ZnPb₂MgS₄ [I4̄]
functional: DFT-PBEsol
unit cell volume: 424.8 Å³
number of formula units Z: 2

In₈Ag₆Cu₃Eu₂ [R3̄m]
functional: DFT-r2SCAN
unit cell volume (hexagonal axes): 1162 Å³
number of atoms in the cell: 57

AlGaAg₂Te₄ [I4̄]
functional: r²SCAN+rVV10
unit cell volume: 483.0 Å³
number of atoms in the cell: 16

NiIn3 [Cmcm]
functional: DFT-r2SCAN
unit cell volume (Z = 4): 320.3 Å³

Ge₇C [Amm2]
functional: GFN1-xTB (tight binding)
unit cell volume (16 atoms): 343.3 Å³

Al₂PbS₄ [I4̄]
functional: r²SCAN+rVV10
unit cell volume: 331.1 Å³
number of formula units Z: 2

In2Si2O7 [C2/m]
functional: r²SCAN+rVV10
unit cell volume: 261.8 Å³
number of atoms in the cell: 22

V₃WC₄ [P6̄m2]
functional: r²SCAN+D3(BJ)-ATM
unit cell volume: 75.82 Å³
number of atoms in the cell: 8

VOF₃ [Cmc2₁]
functional: r²SCAN+D3(BJ)
unit cell volume: 247.1 Å³
number of atoms in the cell: 20

USb₂O₆ [C2/m]
functional: rVV10
unit cell volume: 275.1 Å³
number of atoms in the cell: 18

CdMoO2(PO4) [P21/c]
functional: r²SCAN+U
unit cell volume: 462.6 Å³
number of formula units Z: 4

Ti4Ag3Hg [I4/mmm]
functional: DFT-PBEsol
unit cell volume: 266.9 Å³
number of formula units Z: 2

marcasite-type RuAs₂
functional: revTPSS
unit cell volume: 99.42 Å³
number of formula units Z: 2
volume per atom: 16.57 Å³

cubic Li₂S
functional: DFT (LDA)
unit cell volume (12 atoms): 174.6 Å³
volume per atom: 14.55 Å³

HfTe₄ [P2₁/m]
functional: r²SCAN+rVV10
unit cell volume (20 atoms): 640.0 Å³

MnF₄ [P1̄]
functional: r²SCAN+U
unit cell volume: 815.5 Å³
number of formula units Z: 14

CaZnOS [P63mc]
functional: r²SCANh
unit cell volume (8 atoms): 138.7 Å³

zinc-blende CdSe
functional: PET-OMat-S (machine-learned potential)
unit cell volume (Z = 4): 239.2 Å³

Mg5Pd3Zn [P63/mcm]
functional: DFT-r2SCAN
unit cell volume (18 atoms): 302.2 Å³

CoAl₇MoNb₂ [Cm]
functional: PET-OMat-S (machine-learned potential)
unit cell volume (Z = 2): 338.3 Å³

GaSiGe₂ [P2]
functional: MACE-MPA-0 (machine-learned potential)
unit cell volume (Z = 1): 72.94 Å³

LiCrTiO4 [P4122]
functional: r²SCAN+U
unit cell volume (28 atoms): 287.8 Å³
volume per atom: 10.28 Å³

Ru3Rh2NiAl6 [Immm]
functional: DFT-PBE
unit cell volume (24 atoms): 318.1 Å³
volume per atom: 13.26 Å³

ZrNF [P4̄2₁m]
functional: HSE06+D3
unit cell volume (12 atoms): 146.2 Å³